Simulation summary

Task: estimate the r²SCAN result for recoil-free γ-ray resonance absorption by iridium-193 in YIrH$_{3}$ (#63).
Answer: isomer shift at Ir nuclei with respect to a metallic Ir absorber 0.30 mm/s